Simulation summary

[r2SCAN+rVV10] amorphous Ge14Sb18Te51Se17 (remark: a learned potential made the glass): harmonic heat capacity (100 K) = 0.179 J/(g K), harmonic heat capacity (150 K) = 0.201 J/(g K), harmonic heat capacity (200 K) = 0.211 J/(g K), harmonic heat capacity (250 K) = 0.216 J/(g K), harmonic heat capacity (300 K) = 0.219 J/(g K), harmonic heat capacity (400 K) = 0.222 J/(g K)
[r2SCAN+rVV10] amorphous (SiO2)0.857(Al2O3)0.143 (remark: a learned potential made the glass): harmonic heat capacity (100 K) = 0.266 J/(g K), harmonic heat capacity (150 K) = 0.420 J/(g K), harmonic heat capacity (200 K) = 0.549 J/(g K), harmonic heat capacity (250 K) = 0.658 J/(g K), harmonic heat capacity (300 K) = 0.748 J/(g K), harmonic heat capacity (400 K) = 0.886 J/(g K)
[DFT (r2SCAN)] amorphous Zr81Co19 (remark: a learned potential made the glass): harmonic heat capacity (500 K) = 0.289 J/(g K), harmonic heat capacity (600 K) = 0.290 J/(g K)
[r2SCAN+rVV10] amorphous (SiO2)0.627(ZnO)0.292(La2O3)0.081 (remark: a learned potential made the glass): harmonic heat capacity (100 K) = 0.231 J/(g K), harmonic heat capacity (150 K) = 0.337 J/(g K), harmonic heat capacity (200 K) = 0.421 J/(g K), harmonic heat capacity (250 K) = 0.489 J/(g K), harmonic heat capacity (300 K) = 0.544 J/(g K), harmonic heat capacity (400 K) = 0.625 J/(g K)
[r2SCAN+rVV10] amorphous (TiO2)0.75(Bi2O3)0.25 (remark: a learned potential made the glass): harmonic heat capacity (500 K) = 0.445 J/(g K), harmonic heat capacity (600 K) = 0.459 J/(g K)
[r2SCAN+rVV10] amorphous Hf0.85Al0.15O1.573N0.235 (remark: a learned potential made the glass): harmonic heat capacity (100 K) = 0.118 J/(g K), harmonic heat capacity (150 K) = 0.175 J/(g K), harmonic heat capacity (200 K) = 0.221 J/(g K), harmonic heat capacity (250 K) = 0.256 J/(g K), harmonic heat capacity (300 K) = 0.282 J/(g K), harmonic heat capacity (400 K) = 0.317 J/(g K)
[r2SCAN+rVV10] amorphous (ZnO)0.511(GeO2)0.319(Ga2O3)0.064(WO3)0.106 (remark: a learned potential made the glass): harmonic heat capacity (500 K) = 0.539 J/(g K), harmonic heat capacity (600 K) = 0.558 J/(g K)
[r2SCAN+rVV10] amorphous C48B26N26 at 3.254 g/cm³ (remark: a learned potential made the glass; the glass is under strong stress): harmonic heat capacity (500 K) = 1.25 J/(g K), harmonic heat capacity (600 K) = 1.42 J/(g K)
[r2SCAN+rVV10] amorphous (Ta2O5)0.183(TeO2)0.817 (remark: a learned potential made the glass): harmonic heat capacity (500 K) = 0.394 J/(g K), harmonic heat capacity (600 K) = 0.407 J/(g K)
[r2SCAN+rVV10] amorphous Si55Ge34Ca11 oxide (remark: a learned potential made the glass): harmonic heat capacity (500 K) = 0.787 J/(g K), harmonic heat capacity (600 K) = 0.830 J/(g K)
[r2SCAN+rVV10] amorphous Hf73La21Ti6 oxide (remark: a learned potential made the glass): harmonic heat capacity (500 K) = 0.337 J/(g K), harmonic heat capacity (600 K) = 0.347 J/(g K)
[r2SCAN+rVV10] amorphous (SnO2)0.689(Ga2O3)0.111(HfO2)0.111(SiO2)0.089 (remark: a learned potential made the glass): harmonic heat capacity (500 K) = 0.460 J/(g K), harmonic heat capacity (600 K) = 0.477 J/(g K)
[r2SCAN+rVV10] amorphous Si55N8H37 (at.%, 1.890 g/cm3) (remark: a learned potential made the glass): harmonic heat capacity (100 K) = 0.335 J/(g K), harmonic heat capacity (150 K) = 0.518 J/(g K), harmonic heat capacity (200 K) = 0.672 J/(g K), harmonic heat capacity (250 K) = 0.795 J/(g K), harmonic heat capacity (300 K) = 0.891 J/(g K), harmonic heat capacity (400 K) = 1.03 J/(g K)
[r2SCAN+rVV10] amorphous (Ta2O5)0.46(SiO2)0.35(TiO2)0.19 (remark: a learned potential made the glass): harmonic heat capacity (100 K) = 0.146 J/(g K), harmonic heat capacity (150 K) = 0.218 J/(g K), harmonic heat capacity (200 K) = 0.275 J/(g K), harmonic heat capacity (250 K) = 0.319 J/(g K), harmonic heat capacity (300 K) = 0.354 J/(g K), harmonic heat capacity (400 K) = 0.402 J/(g K)
[r2SCAN+rVV10] amorphous (SnO2)0.571(GeO2)0.33(In2O3)0.099 (remark: a learned potential made the glass): harmonic heat capacity (100 K) = 0.167 J/(g K), harmonic heat capacity (150 K) = 0.248 J/(g K), harmonic heat capacity (200 K) = 0.313 J/(g K), harmonic heat capacity (250 K) = 0.362 J/(g K), harmonic heat capacity (300 K) = 0.399 J/(g K), harmonic heat capacity (400 K) = 0.448 J/(g K)
[r2SCAN+rVV10] amorphous (HfO2)0.53(ZrO2)0.34(TiO2)0.13 (remark: a learned potential made the glass): harmonic heat capacity (100 K) = 0.138 J/(g K), harmonic heat capacity (150 K) = 0.211 J/(g K), harmonic heat capacity (200 K) = 0.269 J/(g K), harmonic heat capacity (250 K) = 0.313 J/(g K), harmonic heat capacity (300 K) = 0.344 J/(g K), harmonic heat capacity (400 K) = 0.384 J/(g K)